{"compound": "Ti3InN", "space_group": "Cmmm", "method": "r2SCAN", "field gradient Vzz (N) [×10²¹ V/m²]": 0.74, "field gradient's asymmetry (N)": 0.88, "quadrupole coupling size (N) [MHz]": 0.366, "highest NQR line (N) [MHz]": 0.355}
{"compound": "Zr2TiNi3PdAs4", "space_group": "Pm", "system": "n-type conduction", "method": "HSE06 + spin-orbit coupling", "Seebeck coefficient at 900 K (doping 1e+18 per cm³) [μV/K]": -13, "Seebeck coefficient at 900 K (doping 1e+19 per cm³) [μV/K]": -13, "Seebeck coefficient at 900 K (doping 1e+20 per cm³) [μV/K]": -20, "Seebeck coefficient at 900 K (doping 1e+21 per cm³) [μV/K]": -63}